Simulation summary

C<sub>13</sub>H<sub>15</sub>F<sub>5</sub>OZn in #2 by r²SCAN+SOC → valence spin splitting 0.00 meV, valence spin splitting coefficient α 0.00 eV Å, conduction spin splitting 0.00 meV, conduction spin splitting coefficient α 0.00 eV Å
MnPd<sub>5</sub>As in #123, ε<sub>biax</sub> = -2% in the (001) plane by DFT (PBEsol) (remark: not the ground state) → strain normal to the (001) plane 2.376 %
MnP<sub>4</sub>O<sub>11</sub> in #2 by r²SCAN+U → Curie Weiss temperature -1.1 K
V<sub>3</sub>SiC in #62 by DFT (r2SCAN) → field gradient Vzz (Si) 2.06 ×10²¹ V/m², field gradient's asymmetry (Si) 0.90, field gradient Vzz (C) -0.56 ×10²¹ V/m², field gradient's asymmetry (C) 0.29
Ag<sub>3</sub>InCu<sub>2</sub>Sn<sub>2</sub> in #38 by hybrid DFT (HSE06) (remark: doubtful: it relaxed to a cell whose proportions differ from the given one's by over 8%) → formation energy 0.06 eV/atom
Tl<sub>2</sub>Ca<sub>2</sub>HfTa<sub>2</sub>O<sub>10</sub> in #14 by DFT (r2SCAN) → density 8.00 g/cm³, energy above competing phases -8 meV/atom, cohesive energy 6.43 eV/atom
P63/mmc Ti2AlN(0001) on 4H SiC(10-10) by r²SCAN+rVV10 (remark: this method failed a lab check: work of separation) → work of separation 4.65 J/m²
Sc<sub>3</sub>Cu<sub>4</sub>Sn<sub>4</sub> in #71 by DFT (r2SCAN) → theoretical band gap with spin-orbit coupling 0.00 eV
ZrPd5Pt6 in Immm by DFT (r2SCAN) → resistivity times mean free path along worst axis 12.4 ×10⁻¹⁶ Ω m²
La7Sn3N2 in Cmmm by DFT (r2SCAN) → mean Bader charge (La) 1.29 e, mean Bader charge (Sn) -1.80 e, mean Bader charge (N) -1.83 e
V2Fe3Ge2 in R3m, at 600 K by DFT (r2SCAN) → cubic forces at classical thermal displacements percent of harmonic 17, four phonon percent of heat carrying phonons scattering 6, tunnelling percent of conductivity 3
Ba<sub>2</sub>FeSbSe<sub>5</sub> in #62 by hybrid DFT (HSE06) → theoretical band gap 1.77 eV
Si2(CN2)N2 in Aea2, Si on N's site, site 8b at 0.03 0.09 0.06 by hybrid DFT (HSE06) (remark: further charges may be stable) → transition level above valence band (+3/+1) 1.21 eV, transition level below conduction band (+3/+1) 4.59 eV, transition level above valence band (+1/0) 2.76 eV, transition level below conduction band (+1/0) 3.03 eV, transition level above valence band (0/-1) 3.69 eV, transition level below conduction band (0/-1) 2.10 eV
FrCuNiF6 in Imma by r²SCAN+U → spin polarisation at Fermi level -100 %
TiAu<sub>5</sub> in #65 by CHGNet 0.3.0 (machine-learned potential) → lowest optical phonon at the zone centre (negative if imaginary) 21.83 cm⁻¹
pekovite (SrSi<sub>2</sub>B<sub>2</sub>O<sub>8</sub>), 600 K by DFT (r2SCAN) → lattice thermal conductivity within one 100 nm grain (a) 2.4 W/(m K), lattice thermal conductivity within one 100 nm grain (b) 3.2 W/(m K), lattice thermal conductivity within one 100 nm grain (c) 2.7 W/(m K)
MgScSe<sub>2</sub> in #164 by DFT (r2SCAN) → shear modulus 45.2 GPa, Young's modulus 113 GPa, Poisson ratio 0.25, density 4.61 g/cm³, hydrostatic bulk modulus 75.7 GPa, universal anisotropy index 0.32
Ca(BF4)2 in I-4m2 by r²SCAN+U, scaled to measurement → energy of Mn²⁺'s emission from r2SCAN+U 2.74 eV
TaVO<sub>5</sub>(010) grown on zirconium silicate (100) by r²SCAN+rVV10 with HSE06 band edges → valence offset (film less substrate) -0.37 eV, conduction offset (film less substrate) -3.36 eV
Zr<sub>2</sub>TiS<sub>6</sub> in #12 by hybrid DFT (HSE06) → theoretical least direct gap 1.35 eV, theoretical band gap with spin-orbit coupling 1.30 eV
Y2Ni6B in Fm-3m by DFT (r2SCAN) → wavelength (dip in reflectance) 400 nm, reflectance (dip in reflectance) 47 %
LaV<sub>6</sub>Sn<sub>6</sub> in #191 by DFT (r2SCAN) → elastic constant (C11) 145 GPa, elastic constant (C12) 27.6 GPa, elastic constant (C13) 40.2 GPa, elastic constant (C33) 233 GPa, elastic constant (C44) 72.3 GPa
FrAgHgS2 in I-4m2 by DFT (PBEsol) (remark: doubtful: the gap is so narrow that the bands may be inverted) → electron effective mass 0.09 m_e
Y<sub>8</sub>Ge<sub>3</sub>Te<sub>5</sub> in #166 by r²SCAN+rVV10 → volume 27.8 Å³/atom
ZnInGaSeS<sub>2</sub>Te in #1 by DFT (PBEsol) (remark: doubtful) → static dielectric constant 11.2
CmTeCl in #129 by r²SCAN+rVV10 → site moments (Cm) 6.80 μB, site moments (Te) -0.05 μB
Sr<sub>2</sub>LaCu<sub>6</sub> in #191 by DFT (r2SCAN) → width of hyperbolic range 0.00 eV, mean interband ε2 from 800 to 2500 nm 29
zinc selenide (110) grown on copper aluminum disulfide (101) by r²SCAN+rVV10 with HSE06 band edges → valence offset (film less substrate) -0.270 eV, conduction offset (film less substrate) -1.06 eV
CaTiN<sub>2</sub> in #59, 300 K by DFT (r2SCAN) → lattice thermal conductivity (a) 7.1 W/(m K), lattice thermal conductivity (b) 8.8 W/(m K), lattice thermal conductivity (c) 7.0 W/(m K)
YbTaO4 in P2/c, (010) surface, 16.0 Å film by DFT (r2SCAN) → mean distance to the nearest neighbour 1.956 Å, distance between the film's outermost nuclei 15.38 Å, shortest distance between two atoms 1.845 Å
CdZnSe<sub>2</sub> in #8, Se<sub>Zn</sub> defect, 2a site at (0.75, 0, 0.24) by hybrid DFT (HSE06) (remark: further charges may be stable) → transition level above valence band (+2/+1) 0.10 eV, transition level below conduction band (+2/+1) 1.74 eV, transition level above valence band (+1/0) 0.50 eV, transition level below conduction band (+1/0) 1.35 eV, transition level above valence band (0/-2) 1.65 eV, transition level below conduction band (0/-2) 0.20 eV
ZrS2 on ZrSe2 by r²SCAN+rVV10 with HSE06 band edges → electron barrier from the lower sheet into the upper -0.0848 eV